{"compound": "Sc6ZnP2", "space_group": "P-62m", "method": "DFT-r2SCAN", "Fermi-level DOS projected onto Sc 3d orbitals (per eV per Sc atom)": 0.58, "Fermi-level DOS projected onto Zn 3d orbitals (per eV per Zn atom)": 0.022, "Fermi-level DOS projected onto P 3p orbitals (per eV per P atom)": 0.072}
{"compound": "Ag3Sb", "space_group": "Pmmn", "method": "DFT-r2SCAN", "Fermi-level DOS projected onto Ag 4d orbitals (per eV per Ag atom)": 0.036, "Fermi-level DOS projected onto Sb 5s orbitals (per eV per Sb atom)": 0.039, "Fermi-level DOS projected onto Sb 5p orbitals (per eV per Sb atom)": 0.41}
{"compound": "Zr2NbS6", "space_group": "C2/m", "method": "r2SCAN+rVV10", "Fermi-level DOS projected onto Zr 4d orbitals (per eV per Zr atom)": 0.35, "Fermi-level DOS projected onto Nb 4d orbitals (per eV per Nb atom)": 1.33, "Fermi-level DOS projected onto S 3p orbitals (per eV per S atom)": 0.12}
{"compound": "SnPd5Y6", "space_group": "Cmmm", "method": "DFT-r2SCAN", "Fermi-level DOS projected onto Y 4d orbitals (per eV per Y atom)": 0.70, "Fermi-level DOS projected onto Pd 4d orbitals (per eV per Pd atom)": 0.20, "Fermi-level DOS projected onto Sn 5s orbitals (per eV per Sn atom)": 0.035, "Fermi-level DOS projected onto Sn 5p orbitals (per eV per Sn atom)": 0.56}
{"compound": "Pt3ZrSi2", "space_group": "C2/m", "method": "DFT-r2SCAN", "Fermi-level DOS projected onto Zr 4d orbitals (per eV per Zr atom)": 0.54, "Fermi-level DOS projected onto Pt 5d orbitals (per eV per Pt atom)": 0.21, "Fermi-level DOS projected onto Si 3p orbitals (per eV per Si atom)": 0.16}
{"compound": "RhPd2Se2", "space_group": "Ibam", "method": "DFT-r2SCAN", "Fermi-level DOS projected onto Pd 4d orbitals (per eV per Pd atom)": 0.35, "Fermi-level DOS projected onto Rh 4d orbitals (per eV per Rh atom)": 0.50, "Fermi-level DOS projected onto Se 4p orbitals (per eV per Se atom)": 0.31}
{"compound": "IrCoMn6", "space_group": "Amm2", "method": "DFT-r2SCAN", "Fermi-level DOS projected onto Mn 3d orbitals (per eV per Mn atom)": 0.32, "Fermi-level DOS projected onto Co 3d orbitals (per eV per Co atom)": 0.27, "Fermi-level DOS projected onto Ir 5d orbitals (per eV per Ir atom)": 0.23}
{"compound": "Cu4Pd15Sc", "space_group": "P4/mmm", "method": "DFT-r2SCAN", "Fermi-level DOS projected onto Sc 3d orbitals (per eV per Sc atom)": 0.24, "Fermi-level DOS projected onto Pd 4d orbitals (per eV per Pd atom)": 1.08, "Fermi-level DOS projected onto Cu 3d orbitals (per eV per Cu atom)": 0.15}
{"compound": "RuCuP", "space_group": "Pmn21", "method": "DFT-r2SCAN", "Fermi-level DOS projected onto Ru 4d orbitals (per eV per Ru atom)": 0.33, "Fermi-level DOS projected onto Cu 3d orbitals (per eV per Cu atom)": 0.063, "Fermi-level DOS projected onto P 3p orbitals (per eV per P atom)": 0.13}
{"compound": "Cu4MgSr2Si3", "space_group": "P-4m2", "method": "DFT-r2SCAN", "Fermi-level DOS projected onto Sr 4d orbitals (per eV per Sr atom)": 0.46, "Fermi-level DOS projected onto Cu 3d orbitals (per eV per Cu atom)": 0.11, "Fermi-level DOS projected onto Si 3p orbitals (per eV per Si atom)": 0.48}
{"compound": "Ti4MoTe4", "space_group": "I4/m", "method": "DFT-r2SCAN", "Fermi-level DOS projected onto Ti 3d orbitals (per eV per Ti atom)": 0.41, "Fermi-level DOS projected onto Mo 4d orbitals (per eV per Mo atom)": 0.084, "Fermi-level DOS projected onto Te 5s orbitals (per eV per Te atom)": 0.001, "Fermi-level DOS projected onto Te 5p orbitals (per eV per Te atom)": 0.054}
{"compound": "Ga2IrLa5", "space_group": "Pbam", "method": "DFT-r2SCAN", "Fermi-level DOS projected onto La 5d orbitals (per eV per La atom)": 0.89, "Fermi-level DOS projected onto La 4f orbitals (per eV per La atom)": 0.097, "Fermi-level DOS projected onto Ir 5d orbitals (per eV per Ir atom)": 0.17, "Fermi-level DOS projected onto Ga 4s orbitals (per eV per Ga atom)": 0.014, "Fermi-level DOS projected onto Ga 4p orbitals (per eV per Ga atom)": 0.60}
{"compound": "Ru2MgGe2", "space_group": "P4/mbm", "method": "DFT-r2SCAN", "Fermi-level DOS projected onto Ru 4d orbitals (per eV per Ru atom)": 0.61, "Fermi-level DOS projected onto Ge 4s orbitals (per eV per Ge atom)": 0.013, "Fermi-level DOS projected onto Ge 4p orbitals (per eV per Ge atom)": 0.15}
{"compound": "PtNi", "space_group": "Pmmm", "method": "DFT-r2SCAN", "Fermi-level DOS projected onto Ni 3d orbitals (per eV per Ni atom)": 1.27, "Fermi-level DOS projected onto Pt 5d orbitals (per eV per Pt atom)": 0.75}
{"compound": "NdNiSb2", "space_group": "P4/nmm", "method": "DFT-r2SCAN", "Fermi-level DOS projected onto Nd 5d orbitals (per eV per Nd atom)": 0.57, "Fermi-level DOS projected onto Ni 3d orbitals (per eV per Ni atom)": 0.82, "Fermi-level DOS projected onto Sb 5s orbitals (per eV per Sb atom)": 0.029, "Fermi-level DOS projected onto Sb 5p orbitals (per eV per Sb atom)": 0.36}
{"compound": "GaCdEr", "space_group": "P-62m", "method": "DFT-r2SCAN", "Fermi-level DOS projected onto Er 5d orbitals (per eV per Er atom)": 0.24, "Fermi-level DOS projected onto Cd 4d orbitals (per eV per Cd atom)": 0.004, "Fermi-level DOS projected onto Ga 4s orbitals (per eV per Ga atom)": 0.002, "Fermi-level DOS projected onto Ga 4p orbitals (per eV per Ga atom)": 0.073}
{"compound": "Y2ScPtGa3Ge2", "space_group": "Amm2", "method": "DFT-r2SCAN", "Fermi-level DOS projected onto Ge 4p orbitals (per eV per Ge atom)": 0.18}
{"compound": "Mn5SrAs3", "space_group": "Cmcm", "method": "DFT-r2SCAN", "Fermi-level DOS projected onto Sr 4d orbitals (per eV per Sr atom)": 0.52, "Fermi-level DOS projected onto Mn 3d orbitals (per eV per Mn atom)": 0.58, "Fermi-level DOS projected onto As 4s orbitals (per eV per As atom)": 0.010, "Fermi-level DOS projected onto As 4p orbitals (per eV per As atom)": 0.062}
{"compound": "Er4Rh7Sb6", "space_group": "Im-3m", "method": "DFT-r2SCAN", "Fermi-level DOS projected onto Er 5d orbitals (per eV per Er atom)": 0.37, "Fermi-level DOS projected onto Rh 4d orbitals (per eV per Rh atom)": 0.61, "Fermi-level DOS projected onto Sb 5s orbitals (per eV per Sb atom)": 0.051, "Fermi-level DOS projected onto Sb 5p orbitals (per eV per Sb atom)": 0.25}
{"compound": "Zn5Pt3Y2", "space_group": "Cmc21", "method": "DFT-r2SCAN", "Fermi-level DOS projected onto Y 4d orbitals (per eV per Y atom)": 0.77, "Fermi-level DOS projected onto Pt 5d orbitals (per eV per Pt atom)": 0.15, "Fermi-level DOS projected onto Zn 3d orbitals (per eV per Zn atom)": 0.007}
{"compound": "Rh5Sc2B2Sb", "space_group": "P4/mbm", "method": "DFT-r2SCAN", "Fermi-level DOS projected onto Sc 3d orbitals (per eV per Sc atom)": 0.27, "Fermi-level DOS projected onto Rh 4d orbitals (per eV per Rh atom)": 0.27, "Fermi-level DOS projected onto B 2p orbitals (per eV per B atom)": 0.11, "Fermi-level DOS projected onto Sb 5s orbitals (per eV per Sb atom)": 0.063, "Fermi-level DOS projected onto Sb 5p orbitals (per eV per Sb atom)": 0.16}
{"compound": "TiGe", "space_group": "Cmcm", "method": "DFT-r2SCAN", "Fermi-level DOS projected onto Ti 3d orbitals (per eV per Ti atom)": 0.77, "Fermi-level DOS projected onto Ge 4s orbitals (per eV per Ge atom)": 0.007, "Fermi-level DOS projected onto Ge 4p orbitals (per eV per Ge atom)": 0.085}
{"compound": "Co7Fe9", "space_group": "Pm-3m", "method": "DFT-r2SCAN", "Fermi-level DOS projected onto Fe 3d orbitals (per eV per Fe atom)": 0.15, "Fermi-level DOS projected onto Co 3d orbitals (per eV per Co atom)": 0.091}
{"compound": "NbTiB3", "space_group": "Cmcm", "method": "DFT-r2SCAN", "Fermi-level DOS projected onto Ti 3d orbitals (per eV per Ti atom)": 0.28, "Fermi-level DOS projected onto Nb 4d orbitals (per eV per Nb atom)": 0.34, "Fermi-level DOS projected onto B 2p orbitals (per eV per B atom)": 0.037}